First-principles data

Task: estimate the r2SCAN meta-GGA result for silver gold silicide (Ag2Au8Si) (Imm2, #44).
Answer: Ag 4d orbital occupancy per atom 9.9, occupied Ag 4d band center relative to the Fermi level -4.43 eV, Au 5d orbital occupancy per atom 9.7, occupied Au 5d band center relative to the Fermi level -4.50 eV, Si 3p orbital occupancy per atom 3.1 and occupied Si 3p band center relative to the Fermi level -4.76 eV

Task: estimate the GW (G₀W₀@r²SCAN) result for NaZn(SO4)F (C2/c).
Answer: calculated energy band gap 8.26 eV

Task: estimate the r²SCAN+rVV10 result for In2SbAs (P-4m2, #115).
Answer: shear modulus 24.8 GPa, elastic modulus 64.2 GPa, Poisson's ratio ν 0.29, density ρ 5.65 g/cm^3, bulk modulus (K) 52.0 GPa and universal anisotropy factor AU 0.60

Task: estimate the r2SCAN meta-GGA result for intermetallic Ca2Ir7Al12 (P-6, #174).
Answer: (ρλ)_max (worst transport axis) 54.6 ×10⁻¹⁶ Ω m²

Q: What does r²SCAN+SOC give for a neutral interstitial boron atom (B_i) in intermetallic Ca2PtAl3 (P63/mmc, #194) (periodic cell with 36 atoms)?
A: The DOS within ~0.4 eV of EF is 0.312 states/eV per atom.

Task: estimate the r2SCAN meta-GGA result for iridium (P42/mnm, #136).
Answer: interband contribution to ε2 at 3 eV 21 and interband contribution to ε2 at 5 eV 8.4

Task: estimate the r2SCAN meta-GGA result for LaTiSbO6 (P312) (at 300 K).
Answer: frequency below which phonons contribute 50% of κL 65 1/cm and frequency below which phonons contribute 90% of κL 205 1/cm

Q: What does HSE06 hybrid DFT give for intermetallic LaAlSn2 (P-3m1, #164)?
A: The lowest zone-center optical phonon frequency (negative if imaginary) is 55.05 1/cm.

Task: estimate the r²SCAN+U+rVV10 result for magnesium vanadium bromide (Mg2VBr6) (C2/m, #12).
Answer: energy above the hull (EAH) 0.0 meV atom⁻¹ and density ρ 4.07 g/cm^3

Task: estimate the r2SCAN meta-GGA result for monoclinic silver(II) oxide(1 1 1) surface (top layer O, then 2 Ag).
Answer: specific surface energy 0.88 J/m²

Q: What does HSE06 hybrid DFT give for iron tantalum oxide (Fe2Ta2O7) (C2/m, #12)?
A: The calculated energy band gap is 3.01 eV.

Task: estimate the DFT (PBEsol) result for Ti3Mo5 (Amm2).
Answer: electron-phonon resistivity at 300 K 23.6 uOhm cm